Computed values

Task: estimate the r²SCAN result for Cd1 Cu2 Pb1 S4 (space group I-42m, #121).
Answer: crystal density 5.408 g/cm^3, mean NN distance 2.371 Å, a-axis length 5.637 Å, unit-cell parameter c 11.11 Å and average distance from the Pb site to its 4 nearest neighbors 2.593 Å

Q: What does r2SCAN+U give for monoclinic FeMn<sub>2</sub>SbO<sub>6</sub> (space group P2<sub>1</sub>/c, monoclinic) (T = 300 K)?
A: The cubic anharmonic force as a percentage of the harmonic force at classical thermal displacements is 14, the 4ph percentage of the scattering rate of heat-carrying modes is 23 and the percentage contribution of tunneling to thermal conductivity is 20.